Ni$_{3}$PtZn$_{4}$ intermetallic (I4/mmm, tetragonal); r²SCAN; cell volume: 197.4 Å³; number of atoms in the cell: 16
thallium vanadium oxide TlV$_{3}$O$_{8}$ (P2$_{1}$/m, monoclinic); r2SCAN+U; cell volume V: 327.8 Å³; number of formula units Z: 2; volume per atom: 13.66 Å³
lead titanium tin sulfide PbTi$_{2}$SnS$_{6}$ (P4/mmm, tetragonal); PBE; volume of the conventional unit cell: 215.5 Å³; number of atoms in the cell: 10; volume per atom: 21.55 Å³
LaBiScAlO$_{6}$ (R3, rhombohedral); MACE-MPA-0 (machine-learned potential); unit cell volume (hexagonal axes, Z = 3): 374.2 Å³; volume per atom: 12.47 Å³